Simulation summary

## Ru<sub>2</sub>CuOI<sub>6</sub> (space group Pc)
r2SCAN+rVV10 results
remark: the magnetic order is undecided
largest atomic moment: 0.71 μB
magnetisation: 0.03 T
size of the spin polarisation at Fermi level: 49 %

## InRu<sub>2</sub>P (space group Pmmn)
r²SCAN results
bulk modulus: 170 GPa

## WScC<sub>2</sub> (space group P6<sub>3</sub>/mmc)
r²SCAN results
mean interband ε2 from 800 to 2500 nm: 12

## Ca2Ga2Sn (space group Cmmm)
r²SCAN results
unscreened plasma energy of free electrons: 5.74 eV
least unscreened plasma energy over polarisations: 3.76 eV
lowest plasmon: 12.85 eV
plasmonic quality −ε1/ε2 at 633 nm: 0.23
sunlight absorbed by an opaque piece: 36 %
daylight through a 10 nm film: 29 %

## Na2In2SiSe6 (space group Cc), (11-1) surface
r2SCAN+rVV10 results
remark: may be polar
surface energy: 0.5 J/m²

## Ti2Co2Pt (space group P4/mbm)
r²SCAN results
Neel temperature: 357 K
mean field temperature: 630 K
Curie Weiss temperature: 500 K

## Ca2Mn2Si4O11(OH)4·2H2O (space group C2)
r2SCAN+U results
mean electron effective mass: 13.00 electron masses

## L12 Ni3Pt (space group Pm-3m)
r²SCAN results
density: 12.96 g/cm³
energy above competing phases: -10 meV/atom
cohesive energy: 5.00 eV/atom
states at Fermi level: 1.29 per eV per atom

## C10H16N4O8P2 (space group P-1)
r2SCAN+rVV10 shifted to the HSE06 gap results
calculated onset above band gap: 0.05 eV
onset of direct absorption at 10 per μm: 2.94 eV
direct absorption at 589 nm: 0.00 per μm
efficiency of an ideal solar cell 0.5 μm thick by direct absorption: 4.9 %

## crystalline Ir3Os on amorphous HfO2 with 2 O/nm² between them
r2SCAN with HSE06 band edges results
remark: a learned potential made the glass; doubtful
hole barrier: 2.614 eV

## V<sub>2</sub>Ti<sub>3</sub>As<sub>3</sub> (space group P6<sub>3</sub>/mcm)
r²SCAN results
magnetisation: 0.049 T
spin polarisation at Fermi level: -4 %

## SmRbS<sub>2</sub> (space group R-3m), at 300 K
r2SCAN+rVV10 results
lattice thermal conductivity (a): 4.7 W/(m K)
lattice thermal conductivity (b): 4.7 W/(m K)
lattice thermal conductivity (c): 2.7 W/(m K)